First-principles data

When cubic AuGeSb [F-43m] is calculated with DFT-LDA, the cell volume V (12 atoms) is 268.3 Å³ and the volume per atom is 22.36 Å³.
When rhombohedral MnFeCoNi [R3m] is calculated with MEAM (force field), the cell volume V (hexagonal axes) is 138.1 Å³ and the number of formula units Z is 3.
We ran r2SCAN meta-GGA on hexagonal Ta4TiN5 [P-6m2] and found that its cell volume V is 106.3 Å³ and its number of formula units Z is 1.
When orthorhombic MgPbO2 [Amm2] is calculated with PET-OMAD-S (machine-learned potential), the cell volume V is 113.6 Å³ and the number of atoms in the cell is 8.
When monoclinic C4H12Mo5N2O16 [C2/c] is calculated with r2SCAN+U+rVV10, the cell volume V (156 atoms) is 1655 Å³.
When MgO [P63mc] is calculated with HSE06 hybrid DFT, the cell volume V (Z = 4) is 94.90 Å³.
We ran revPBE+D3 on Ni3P [I-4] and found that its cell volume V is 333.1 Å³ and its number of formula units Z is 8.
We ran SG4 on Y2Ag2MgGa2 [C2/m] and found that its cell volume V (Z = 2) is 288.5 Å³.
When tetragonal PuCu2Si2 [I4/mmm] is calculated with r2SCAN meta-GGA, the cell volume V (10 atoms) is 158.6 Å³ and the volume per atom is 15.86 Å³.
We ran MACE-MPA-0 (machine-learned potential) on orthorhombic Cd2HgS2Se [Cmc21] and found that its cell volume V (Z = 4) is 667.3 Å³.
We ran MACE-MPA-0 (machine-learned potential) on tetragonal CrWVO6 [P-421m] and found that its cell volume V is 200.9 Å³ and its number of atoms in the cell is 18.
We ran DFT (PBEsol) on monoclinic FeMoSi2 [P21] and found that its cell volume V is 100.7 Å³, its number of formula units Z is 2 and its volume per atom is 12.58 Å³.
We ran PET-OMat-S (machine-learned potential) on monoclinic NiAuBi3 [P21/m] and found that its cell volume V is 254.0 Å³ and its number of formula units Z is 2.
We ran PET-OMat-S (machine-learned potential) on orthorhombic Y3Sc3FeSb2 [Amm2] and found that its cell volume V is 441.7 Å³, its number of formula units Z is 2 and its volume per atom is 24.54 Å³.
We ran DFT (PBEsol) on orthorhombic Mn2GaB2 [Cmmm] and found that its cell volume V (10 atoms) is 89.43 Å³.
When L12 Ni3Sn [Pm-3m] is calculated with DFT-LDA, the cell volume V (Z = 1) is 47.98 Å³.
We ran DFT (PBEsol) on CoNb6 [I4/mmm] and found that its cell volume V is 229.4 Å³, its number of atoms in the cell is 14 and its volume per atom is 16.38 Å³.
We ran r2SCAN+D4 on Sb2Po2Se [R-3m] and found that its cell volume V (hexagonal axes) is 486.3 Å³ and its number of formula units Z is 3.
When orthorhombic BaAl2Se4 [Ama2] is calculated with DFT (PBEsol), the cell volume V is 823.5 Å³, the number of formula units Z is 4 and the volume per atom is 29.41 Å³.
We ran CHGNet 0.3.0 (machine-learned potential) on tetragonal In2Te5 [I4/m] and found that its cell volume V is 517.2 Å³ and its number of atoms in the cell is 14.
We ran HSE06 hybrid DFT on orthorhombic LaNi2PN [Cmcm] and found that its cell volume V is 272.0 Å³ and its number of formula units Z is 4.
When pyrochlore Pb2Ta2O7 [Fd-3m] is calculated with r2SCAN+rVV10, the cell volume V (Z = 8) is 1221 Å³.
When trigonal Cd7ZnSe8 [P3m1] is calculated with PET-OMat-S (machine-learned potential), the cell volume V is 466.0 Å³ and the number of formula units Z is 1.
We ran r2SCAN meta-GGA on cubic ordered Ba0.5Ca0.5TiO3 [Fm-3m] and found that its cell volume V is 484.9 Å³ and its number of atoms in the cell is 40.